antifluorite K2S, at 300 K by r2SCAN+rVV10 → frequency at which the normalised accumulated lattice thermal conductivity reaches 50% 54 1/cm, frequency at which the normalised accumulated lattice thermal conductivity reaches 90% 124 1/cm
MgBeS2 (magnesium beryllium sulfide) (Cm, monoclinic), at 300 K by r2SCAN meta-GGA → frequency at which the normalised accumulated lattice thermal conductivity reaches 50% 87 1/cm, frequency at which the normalised accumulated lattice thermal conductivity reaches 90% 211 1/cm
Ag3(CO3)2 (P-1, triclinic), at 300 K by r2SCAN+rVV10 → frequency at which the normalised accumulated lattice thermal conductivity reaches 50% 41 1/cm, frequency at which the normalised accumulated lattice thermal conductivity reaches 90% 158 1/cm
Sr3LaMnCrO8 (Amm2, orthorhombic), at 300 K by r2SCAN+U → frequency at which the normalised accumulated lattice thermal conductivity reaches 50% 65 1/cm, frequency at which the normalised accumulated lattice thermal conductivity reaches 90% 247 1/cm
WGe2 (tungsten germanide) (I4/mmm, tetragonal), at 600 K by r2SCAN meta-GGA → frequency at which the normalised accumulated lattice thermal conductivity reaches 50% 112 1/cm, frequency at which the normalised accumulated lattice thermal conductivity reaches 90% 196 1/cm
Ga(IO3)3 (P63, hexagonal), at 300 K by r2SCAN meta-GGA → frequency at which the normalised accumulated lattice thermal conductivity reaches 50% 35 1/cm, frequency at which the normalised accumulated lattice thermal conductivity reaches 90% 92 1/cm
PrPS4 (I41/acd, tetragonal), at 300 K by r2SCAN meta-GGA → frequency at which the normalised accumulated lattice thermal conductivity reaches 50% 31 1/cm, frequency at which the normalised accumulated lattice thermal conductivity reaches 90% 62 1/cm
Rb3BS3 (P21/c, monoclinic), at 300 K by r2SCAN+rVV10 → frequency at which the normalised accumulated lattice thermal conductivity reaches 50% 24 1/cm, frequency at which the normalised accumulated lattice thermal conductivity reaches 90% 76 1/cm
Ba6Zn6ZrS14 (barium zinc zirconium sulfide) (I4/mcm, tetragonal), at 300 K by r2SCAN+rVV10 → frequency at which the normalised accumulated lattice thermal conductivity reaches 50% 35 1/cm, frequency at which the normalised accumulated lattice thermal conductivity reaches 90% 237 1/cm
LaY3Se6 (lanthanum yttrium selenide) (P21/m, monoclinic), at 300 K by r2SCAN+rVV10 → frequency at which the normalised accumulated lattice thermal conductivity reaches 50% 45 1/cm, frequency at which the normalised accumulated lattice thermal conductivity reaches 90% 114 1/cm
Lu2Hf2O7 (C2/m), at 300 K by r2SCAN meta-GGA → frequency at which the normalised accumulated lattice thermal conductivity reaches 50% 43 1/cm, frequency at which the normalised accumulated lattice thermal conductivity reaches 90% 210 1/cm
Li2S (lithium sulfide) (Pnma, orthorhombic), at 300 K by r2SCAN meta-GGA → frequency at which the normalised accumulated lattice thermal conductivity reaches 50% 74 1/cm, frequency at which the normalised accumulated lattice thermal conductivity reaches 90% 229 1/cm
TmPO4 (I41/amd, tetragonal), at 300 K by r2SCAN meta-GGA → frequency at which the normalised accumulated lattice thermal conductivity reaches 50% 72 1/cm, frequency at which the normalised accumulated lattice thermal conductivity reaches 90% 160 1/cm
NiScF5 (nickel scandium fluoride) (C2/c, monoclinic), at 300 K by r2SCAN+U → frequency at which the normalised accumulated lattice thermal conductivity reaches 50% 83 1/cm, frequency at which the normalised accumulated lattice thermal conductivity reaches 90% 295 1/cm
AgScV2O7 (silver scandium vanadium oxide) (C2, monoclinic), at 300 K by r2SCAN meta-GGA → frequency at which the normalised accumulated lattice thermal conductivity reaches 50% 90 1/cm, frequency at which the normalised accumulated lattice thermal conductivity reaches 90% 335 1/cm
olivine-type Ca2SiSe4, at 600 K by r2SCAN+rVV10 → frequency at which the normalised accumulated lattice thermal conductivity reaches 50% 35 1/cm, frequency at which the normalised accumulated lattice thermal conductivity reaches 90% 110 1/cm
GdZnAsO (P4/nmm, tetragonal), at 600 K by r2SCAN meta-GGA → frequency at which the normalised accumulated lattice thermal conductivity reaches 50% 61 1/cm, frequency at which the normalised accumulated lattice thermal conductivity reaches 90% 385 1/cm
β-ZnP2, at 600 K by r2SCAN meta-GGA → frequency at which the normalised accumulated lattice thermal conductivity reaches 50% 48 1/cm, frequency at which the normalised accumulated lattice thermal conductivity reaches 90% 86 1/cm
Sr3Cr2Ge3O12 (Ia-3d, cubic), at 600 K by r2SCAN+U → frequency at which the normalised accumulated lattice thermal conductivity reaches 50% 51 1/cm, frequency at which the normalised accumulated lattice thermal conductivity reaches 90% 148 1/cm
LiHoP4O12 (C2/c), at 600 K by r2SCAN meta-GGA → frequency at which the normalised accumulated lattice thermal conductivity reaches 50% 57 1/cm, frequency at which the normalised accumulated lattice thermal conductivity reaches 90% 534 1/cm
Mg4MnSe5 (I-4), at 300 K by r2SCAN+rVV10 → frequency at which the normalised accumulated lattice thermal conductivity reaches 50% 41 1/cm, frequency at which the normalised accumulated lattice thermal conductivity reaches 90% 93 1/cm
K4BeP2 (R-3m), at 300 K by r2SCAN+rVV10 → frequency at which the normalised accumulated lattice thermal conductivity reaches 50% 43 1/cm, frequency at which the normalised accumulated lattice thermal conductivity reaches 90% 109 1/cm
RbMgAuSe2 (rubidium magnesium gold selenide) (Cmme, orthorhombic), at 300 K by r2SCAN+rVV10 → frequency at which the normalised accumulated lattice thermal conductivity reaches 50% 43 1/cm, frequency at which the normalised accumulated lattice thermal conductivity reaches 90% 283 1/cm
B2SO6 (Ibam), at 600 K by r2SCAN meta-GGA → frequency at which the normalised accumulated lattice thermal conductivity reaches 50% 135 1/cm, frequency at which the normalised accumulated lattice thermal conductivity reaches 90% 577 1/cm
Sr2NiN2 (strontium nickel nitride) (I4/mmm, tetragonal), at 600 K by r2SCAN meta-GGA → frequency at which the normalised accumulated lattice thermal conductivity reaches 50% 84 1/cm, frequency at which the normalised accumulated lattice thermal conductivity reaches 90% 148 1/cm
Mg2MnO4 (magnesium manganese oxide) (Cmmm, orthorhombic), at 600 K by r2SCAN+U → frequency at which the normalised accumulated lattice thermal conductivity reaches 50% 153 1/cm, frequency at which the normalised accumulated lattice thermal conductivity reaches 90% 382 1/cm
SnTeSe (C2/m, monoclinic), at 300 K by r2SCAN+rVV10 → frequency at which the normalised accumulated lattice thermal conductivity reaches 50% 41 1/cm, frequency at which the normalised accumulated lattice thermal conductivity reaches 90% 88 1/cm
Sr3Ga2Sb4 (strontium gallium antimonide) (C2/c, monoclinic), at 300 K by r2SCAN+rVV10 → frequency at which the normalised accumulated lattice thermal conductivity reaches 50% 32 1/cm, frequency at which the normalised accumulated lattice thermal conductivity reaches 90% 93 1/cm
Co3(C2O4)(SeO3)2 (C2/m, monoclinic), at 300 K by r2SCAN+U → frequency at which the normalised accumulated lattice thermal conductivity reaches 50% 56 1/cm, frequency at which the normalised accumulated lattice thermal conductivity reaches 90% 161 1/cm
PtP2O6 (Pmna, orthorhombic), at 600 K by r2SCAN meta-GGA → frequency at which the normalised accumulated lattice thermal conductivity reaches 50% 65 1/cm, frequency at which the normalised accumulated lattice thermal conductivity reaches 90% 197 1/cm
spinel ZnGa2O4 (Fd-3m), at 300 K by r2SCAN meta-GGA → frequency at which the normalised accumulated lattice thermal conductivity reaches 50% 59 1/cm, frequency at which the normalised accumulated lattice thermal conductivity reaches 90% 149 1/cm
Gd3AlVS7 (gadolinium aluminum vanadium sulfide) (P63, hexagonal), at 300 K by r2SCAN meta-GGA → frequency at which the normalised accumulated lattice thermal conductivity reaches 50% 36 1/cm, frequency at which the normalised accumulated lattice thermal conductivity reaches 90% 118 1/cm